Simulation summary

- HfZrAlN3 (space group I4mm): PET-OMAD-S (machine-learned potential) stiffness matrix element C44 144.8 GPa, Poisson's ratio from the Hill-averaged bulk and shear moduli 0.222, longitudinal wave speed cL in a polycrystal 7.254 km/s, transverse elastic wave velocity in the polycrystal 4.338 km/s, θD from elastic constants 647.9 K